Simulation summary

orthorhombic InAg3Ba3 (#63) by r²SCAN → EFG V_zz (In) -5.96 ×10²¹ V/m², In-site field-gradient asymmetry parameter 0.34, In quadrupolar coupling magnitude 111 MHz, highest pure quadrupole resonance frequency of indium 18.4 MHz